With HSE06 + SOC, we obtain for GaLaMg in P$\bar{6}$2m a Seebeck coefficient at zero doping and 300 K with 1/τ(E) ∝ DOS(E) of 2 μV K⁻¹, a Seebeck coefficient at zero doping and 600 K with 1/τ(E) ∝ DOS(E) of 2 μV K⁻¹ and a Seebeck coefficient at zero doping and 900 K with 1/τ(E) ∝ DOS(E) of 3 μV K⁻¹. With r2SCAN + SOC, we obtain for RbPt2S3 in R-3m (remark: The undoped crystal's own electrons and holes change the coefficient by 10 μV/K or more up to 10¹⁸ per cm³ at 900 K, and the second set's often at heavier doping and lower temperature too. Those values hang on the gap, and on giving electrons and holes the same relaxation time. r2SCAN usually makes a gap too narrow. HSE06 gives these bands a gap of 2.07 eV) a Seebeck coefficient at zero doping and 900 K with 1/τ(E) ∝ DOS(E) of -762 μV K⁻¹. Calculations on Ba$_{2}$HfS$_{5}$Zn in Cmc2$_{1}$ with r2SCAN + SOC (remark: The undoped crystal's own electrons and holes change the coefficient by 10 μV/K or more up to 10¹⁸ per cm³ at 900 K, and the second set's often at heavier doping and lower temperature too. Those values hang on the gap, and on giving electrons and holes the same relaxation time. r2SCAN usually makes a gap too narrow. HSE06 gives these bands a gap of 1.90 eV) yield a Seebeck coefficient at zero doping and 900 K with 1/τ(E) ∝ DOS(E) of -738 μV K⁻¹. With r2SCAN + SOC, we obtain for CRh$_{3}$Sm in Pm$\bar{3}$m (remark: The undoped crystal's own electrons and holes change the coefficient by 10 μV/K or more up to 10²⁰ per cm³ at 300 K, up to 10²¹ at 600 K and up to 10²¹ at 900 K, and the second set's often at heavier doping and lower temperature too. Those values, of which some even have their sign reversed, hang on the overlap, and on giving electrons and holes the same relaxation time. r2SCAN can close a real gap. In the DFT code and without spin-orbit coupling, HSE06 gives these bands no gap) a Seebeck coefficient at zero doping and 300 K with 1/τ(E) ∝ DOS(E) of 7 μV K⁻¹, a Seebeck coefficient at zero doping and 600 K with 1/τ(E) ∝ DOS(E) of 23 μV K⁻¹ and a Seebeck coefficient at zero doping and 900 K with 1/τ(E) ∝ DOS(E) of 29 μV K⁻¹. With r2SCAN + SOC, we obtain for Cd$_{2}$HgSeTe$_{2}$ in Cmc2$_{1}$ (remark: The undoped crystal's own electrons and holes change the coefficient by 10 μV/K or more up to 10¹⁸ per cm³ at 600 K and up to 10¹⁹ at 900 K, and the second set's often at heavier doping and lower temperature too. Those values, of which some even have their sign reversed, hang on the gap, and on giving electrons and holes the same relaxation time. r2SCAN usually makes a gap too narrow. HSE06 gives these bands a gap of 0.78 eV) a Seebeck coefficient at zero doping and 300 K with 1/τ(E) ∝ DOS(E) of -715 μV K⁻¹, a Seebeck coefficient at zero doping and 600 K with 1/τ(E) ∝ DOS(E) of -341 μV K⁻¹ and a Seebeck coefficient at zero doping and 900 K with 1/τ(E) ∝ DOS(E) of -221 μV K⁻¹. Calculations on CuSSe$_{2}$SrY in Cmcm with HSE06 + SOC yield a Seebeck coefficient at zero doping and 900 K with 1/τ(E) ∝ DOS(E) of -851 μV K⁻¹. With r2SCAN + SOC, we obtain for Sb$_{2}$Zn in P2$_{1}$/c (remark: The undoped crystal's own electrons and holes change the coefficient by 10 μV/K or more up to 10¹⁸ per cm³ at 600 K and up to 10¹⁹ at 900 K, and the second set's often at heavier doping and lower temperature too. Those values hang on the gap, and on giving electrons and holes the same relaxation time. r2SCAN usually makes a gap too narrow. HSE06 gives these bands a gap of 0.80 eV) a Seebeck coefficient at zero doping and 300 K with 1/τ(E) ∝ DOS(E) of -614 μV K⁻¹, a Seebeck coefficient at zero doping and 600 K with 1/τ(E) ∝ DOS(E) of -106 μV K⁻¹ and a Seebeck coefficient at zero doping and 900 K with 1/τ(E) ∝ DOS(E) of 26 μV K⁻¹. With r2SCAN + SOC, we obtain for CdHgSe$_{2}$ in P3m1 (remark: The undoped crystal's own electrons and holes change the coefficient by 10 μV/K or more up to 10¹⁹ per cm³ at 300 K, up to 10¹⁹ at 600 K and up to 10²⁰ at 900 K, and the second set's often at heavier doping and lower temperature too. Those values, of which some even have their sign reversed, hang on the gap, and on giving electrons and holes the same relaxation time. r2SCAN usually makes a gap too narrow. HSE06 gives these bands a gap of 0.47 eV) a Seebeck coefficient at zero doping and 300 K with 1/τ(E) ∝ DOS(E) of -74 μV K⁻¹, a Seebeck coefficient at zero doping and 600 K with 1/τ(E) ∝ DOS(E) of -43 μV K⁻¹ and a Seebeck coefficient at zero doping and 900 K with 1/τ(E) ∝ DOS(E) of -37 μV K⁻¹. With r2SCAN + SOC, we obtain for LaMgAuP2 in P3m1 (remark: The undoped crystal's own electrons and holes change the coefficient by 10 μV/K or more up to 10¹⁸ per cm³ at 600 K and up to 10¹⁹ at 900 K, and the second set's often at heavier doping and lower temperature too. Those values hang on the gap, and on giving electrons and holes the same relaxation time. r2SCAN usually makes a gap too narrow. HSE06 gives these bands a gap of 0.81 eV) a Seebeck coefficient at zero doping and 600 K with 1/τ(E) ∝ DOS(E) of 322 μV K⁻¹ and a Seebeck coefficient at zero doping and 900 K with 1/τ(E) ∝ DOS(E) of 225 μV K⁻¹. Calculations on AgCuZnSnSe4 in I-4 with HSE06 + SOC yield a Seebeck coefficient at zero doping and 600 K with 1/τ(E) ∝ DOS(E) of -620 μV K⁻¹ and a Seebeck coefficient at zero doping and 900 K with 1/τ(E) ∝ DOS(E) of -404 μV K⁻¹. With r2SCAN + SOC, we obtain for half-Heusler PdSnTi in F$\bar{4}$3m (remark: The undoped crystal's own electrons and holes change the coefficient by 10 μV/K or more up to 10¹⁹ per cm³ at 600 K and up to 10²⁰ at 900 K, and the second set's often at heavier doping and lower temperature too. Those values, of which some even have their sign reversed, hang on the gap, and on giving electrons and holes the same relaxation time. HSE06 gives these bands a gap of 0.71 eV) a Seebeck coefficient at zero doping and 300 K with 1/τ(E) ∝ DOS(E) of -327 μV K⁻¹, a Seebeck coefficient at zero doping and 600 K with 1/τ(E) ∝ DOS(E) of -162 μV K⁻¹ and a Seebeck coefficient at zero doping and 900 K with 1/τ(E) ∝ DOS(E) of -81 μV K⁻¹. Calculations on CaGaSn in P63/mmc with HSE06 + SOC yield a Seebeck coefficient at zero doping and 300 K with 1/τ(E) ∝ DOS(E) of 18 μV K⁻¹, a Seebeck coefficient at zero doping and 600 K with 1/τ(E) ∝ DOS(E) of 23 μV K⁻¹ and a Seebeck coefficient at zero doping and 900 K with 1/τ(E) ∝ DOS(E) of 24 μV K⁻¹.